Pd-In-Ga compound Pd14InGa (P4/mmm, No. 123) by r2SCAN meta-GGA → enthalpy of formation -0.24 eV/atom
matlockite-type lead fluorobromide by r2SCAN meta-GGA → G 17 GPa, Young's modulus of elasticity 45 GPa